Computed values

Within r²SCAN, Au2Sc (#139) is found to have an α²F-weighted log-average phonon energy from r2SCAN of 11.7 meV and a λ × mean-squared phonon energy of 50 meV². Within r²SCAN, Sc4PbCBi (#107) is found to have an α²F-weighted log-average phonon energy from r2SCAN of 24.1 meV and a r2SCAN-calculated λ × mean-squared phonon energy of 257 meV². NbPbS2 (#187) was studied in r²SCAN, where its α²F-weighted log-average phonon energy from r2SCAN equals 13.6 meV and its r2SCAN-calculated λ × mean-squared phonon energy equals 168 meV². Pd2Li3 (#166) was studied in r²SCAN, where its α²F-weighted log-average phonon energy from r2SCAN equals 19.5 meV and its r2SCAN-calculated λ × mean-squared phonon energy equals 107 meV². LaI (P63/mmc) was studied in r²SCAN, where its α²F-weighted log-average phonon energy from r2SCAN equals 9.6 meV and its r2SCAN-calculated λ × mean-squared phonon energy equals 24 meV². Within r²SCAN, Li2HgPb (Fm-3m) is found to have an α²F-weighted log-average phonon energy from r2SCAN of 5.9 meV, a London magnetic penetration depth of the defect-free crystal from r2SCAN of 35 nm, an intrinsic coherence length ξ_0 from r²SCAN of 210 nm, a Fermi-surface variation of the superconducting energy gap Δ calculated with r2SCAN of 32 % and a r2SCAN-calculated λ × mean-squared phonon energy of 160 meV². Within r²SCAN, Ta2KS4 (#25) is found to have an α²F-weighted log-average phonon energy from r2SCAN of 13.0 meV, a London magnetic penetration depth of the defect-free crystal from r2SCAN of 126 nm, an intrinsic coherence length ξ_0 from r²SCAN of 83 nm, a Fermi-surface variation of the superconducting energy gap Δ calculated with r2SCAN of 62 % and a r2SCAN-calculated λ × mean-squared phonon energy of 219 meV². Au3Rb2Te3 (#189) was studied in r²SCAN, where its α²F-weighted log-average phonon energy from r2SCAN equals 5.9 meV and its r2SCAN-calculated λ × mean-squared phonon energy equals 31 meV². Ga3InZn (#107) was studied in r²SCAN, where its α²F-weighted log-average phonon energy from r2SCAN equals 6.8 meV, its London magnetic penetration depth of the defect-free crystal from r2SCAN equals 36 nm, its intrinsic coherence length ξ_0 from r²SCAN equals 190 nm, its Fermi-surface variation of the superconducting energy gap Δ calculated with r2SCAN equals 58 % and its r2SCAN-calculated λ × mean-squared phonon energy equals 104 meV². Within r²SCAN, Hg2YLu (#225) is found to have an α²F-weighted log-average phonon energy from r2SCAN of 7.3 meV, a London magnetic penetration depth of the defect-free crystal from r2SCAN of 49 nm, an intrinsic coherence length ξ_0 from r²SCAN of 1090 nm and a λ × mean-squared phonon energy of 43 meV². TcMoZr2 (#225) was studied in r²SCAN, where its α²F-weighted log-average phonon energy from r2SCAN equals 13.8 meV, its London magnetic penetration depth of the defect-free crystal from r2SCAN equals 35 nm, its intrinsic coherence length ξ_0 from r²SCAN equals 64 nm, its Fermi-surface variation of the superconducting energy gap Δ calculated with r2SCAN equals 27 %, its r2SCAN-calculated λ × mean-squared phonon energy equals 228 meV² and its depairing critical current density in the clean limit equals 130 MA/cm². Within r²SCAN, CaSiH (R-3m) is found to have an α²F-weighted log-average phonon energy from r2SCAN of 47.2 meV and a r2SCAN-calculated λ × mean-squared phonon energy of 1281 meV². Ag3O (#162) was studied in r²SCAN, where its α²F-weighted log-average phonon energy from r2SCAN equals 16.0 meV and its r2SCAN-calculated λ × mean-squared phonon energy equals 88 meV².